DFT results

Ti9Ge2N8 (space group P63/mmc)
functional: r2SCAN
area-weighted mean surface energy from the Wulff construction: 1.68 J m-2
relative area of the most exposed facet family in the Wulff construction: 55 %
equilibrium morphology flatness: 1.97
elongation of the equilibrium crystal shape: 1
ECS sphericity: 0.84
energy of formation for a particle 5 nanometres in size: -1.520 eV per atom